Computed values

## rhombohedral magnesium nickel oxide MgNiO3 (R-3)
r2SCAN+U results
shear modulus μ: 102 GPa
elastic modulus (E): 259 GPa

## tetragonal thorium germanate (I41/a), holes in the valence band
HSE06 + SOC results
maximum power factor per unit relaxation time (PF/τ) at 300 K: 26 ×10¹⁰ W/(m K² s)
maximum power factor per unit relaxation time (PF/τ) at 600 K: 34 ×10¹⁰ W/(m K² s)
maximum power factor per unit relaxation time (PF/τ) at 900 K: 35 ×10¹⁰ W/(m K² s)

## RbBC (P63/mmc)
r2SCAN results
theoretical band gap: 0.15 eV

## triclinic NaPr(SeO4)2 (P-1), Na-on-Pr antisite defect
r2SCAN with HSE06 band edges results
remark: further charges may be stable
FWHM at 300 K of the luminescence from electron capture by a centre of charge -1: 0.76 eV

## fergusonite lanthanum niobate, at 600 kelvin
r2SCAN results
lattice contribution to the thermal conductivity parallel to a: 1.8 W m⁻¹ K⁻¹
κL along b: 1.5 W m⁻¹ K⁻¹
lattice thermal conductivity along [001]: 2.0 W m⁻¹ K⁻¹

## AgAu5Zn8 (I-4)
r2SCAN results
DOS at the Fermi level (SOC included): 0.27 per eV per atom

## trigonal bismuth tin telluride Bi2Sn2Te5 (P-3m1)
r2SCAN+rVV10 results
bulk modulus divided by modulus of rigidity: 1.54
longitudinal sound velocity: 3.00 km/s
shear-wave speed cs: 1.77 km/s
average elastic wave velocity vm: 1.96 km/s
T_Debye: 181 K
minimal lattice thermal conductivity (k_min): 0.35 W m⁻¹ K⁻¹

## tetragonal strontium lead oxide Sr4PbO5 (I4)
PBEsol results
elastic modulus C33: 156.6 GPa
elastic modulus C44: 46.33 GPa
Poisson's ratio from the Hill-averaged bulk and shear moduli: 0.259
longitudinal sound speed in the polycrystalline material: 5.042 km/s
vt (polycrystal): 2.876 km/s
θD^el: 370.5 K